Computed values

DFT-r2SCAN predicts that NbNi6Zn [P4/mmm] has a bulk modulus K of 212 GPa.